## ZrZnBi [I4/mmm]
r²SCAN results
unit cell volume: 273.4 Å³
number of atoms in the cell: 12
volume per atom: 22.78 Å³